Calculated properties

We ran r2SCAN on SrFe₂Ge₂ (C2/m) and found that its magnetic moment per atom is 0.00 μB per atom.